AlSc3O6 (R-3) / r2SCAN / mean longitudinal polar phonon: 90 meV
Cr2HgSe4 (I41/amd), Hg-site Ag (Ag(Hg)), 1-in-4 replacement / r²SCAN+rVV10 (remark: doubtful: it includes the strain energy of another functional's geometry) / substitution energy: 0.37 eV
amorphous germanium-phosphorus-selenium-sulfur (8 at.% Ge, 7 at.% P, 54 at.% Se and 31 at.% S) / r²SCAN+rVV10 (remark: a learned potential made the glass; its conductivities tend to be high) / Cahill-Pohl minimum thermal conductivity at 300 K: 0.25 W/(m K) / Cahill-Pohl minimum thermal conductivity at high temperature: 0.25 W/(m K) / longitudinal speed of sound: 2.13 km/s / transverse speed of sound: 1.11 km/s
NpAcNa2Cl8 (P2/m) / r²SCAN+rVV10 / formation energy: -2.49 eV/atom
BaZn3B2O6F2 (0001) surface (P-3), Zn-terminated, with BO3 beneath and, on the other side, F-terminated, with Ba beneath / r2SCAN / mean surface energy: 0.58 J/m² / empty surface states below conduction bottom: 0.20 eV / mean tensile surface stress averaged over directions: 0.7 N/m
Pd5V3 (Cmmm) / r2SCAN / formation energy: -0.25 eV/atom
CuGdTeS (P21/c) / r2SCAN / mean Bader basin volume (Gd): 17.3 Å³ / mean Bader basin volume (Cu): 14.0 Å³ / mean Bader basin volume (Te): 32.5 Å³ / mean Bader basin volume (S): 24.3 Å³
pyrochlore Mn2Lu2O7, calculated at 300 K / r²SCAN+U / median free path (heat carriers): 64 nm / median speed (heat carriers): 3.5 km/s / median lifetime (heat carriers): 16 ps